First-principles data

| Crystal | Space group | Method | Remark | Result |
|---|---|---|---|---|
| strontium nickel iridium oxide (Sr3NiIrO6) | No. 167 | CHGNet 0.3.0 (machine-learned potential) | - | unit cell volume (hexagonal axes) 914.1 Å³; number of formula units Z 6 |
| Hf3WO8 | Amm2 | PET-OMat-S (machine-learned potential) | - | cell volume V 264.3 Å³; number of formula units Z 2 |
| Nb2Mo5 | R-3m | DFT-r2SCAN | - | conventional cell volume (hexagonal axes, 21 atoms) 341.6 Å³ |
| C18H12CuS12 | No. 2 | HSE06+D3(BJ) | - | unit cell volume (Z = 1) 526.0 Å³ |
| VWO5 | I4mm | SevenNet-l3i5 (machine-learned potential) | - | volume of the unit cell 246.4 Å³; number of formula units Z 2; volume per atom 17.60 Å³ |
| calcium zinc arsenide (CaZn2As2) | No. 164 | DFT-PBE | - | unit cell volume (5 atoms) 107.1 Å³ |
| SrAsH | No. 11 | SevenNet-0+D3(BJ) (machine-learned potential) | doubtful: it relaxed to a cell whose proportions differ from the given one's by over 8% | conventional cell volume (6 atoms) 132.1 Å³; volume per atom 22.01 Å³ |
| TiIrO4 | I-4m2 | DFT-r2SCAN | - | cell volume 142.0 Å³; number of atoms in the cell 12 |
| HgZn2In | F-43m | DFT-PBE | - | cell volume 349.2 Å³; number of atoms in the cell 16 |
| calcium selenide (CaSe) | No. 216 | DFT-r2SCAN | - | unit cell volume (8 atoms) 282.2 Å³; volume per atom 35.27 Å³ |
| Mn2IrCo2PdGa2 | No. 47 | MACE-MPA-0 (machine-learned potential) | - | volume of the conventional unit cell (Z = 1) 107.3 Å³ |
| ordered Mg0.25Zn0.75Se | No. 215 | DFT-r2SCAN | - | unit cell volume 188.9 Å³; number of atoms in the cell 8 |
| Rb2PtH6 | Fm-3m | DFT-r2SCAN | - | unit cell volume 613.5 Å³; number of atoms in the cell 36 |
| TiNbFe4 | P-3m1 | DFT-PBEsol | doubtful | conventional cell volume (Z = 2) 145.2 Å³; volume per atom 12.10 Å³ |
| TiNi2Rh intermetallic | No. 123 | DFT-r2SCAN | - | volume of the unit cell (4 atoms) 49.32 Å³ |
| magnesium mercury zinc telluride (MgHgZn2Te4) | No. 42 | DFT-HSE06 | - | unit cell volume 1013 Å³; number of formula units Z 4; volume per atom 31.65 Å³ |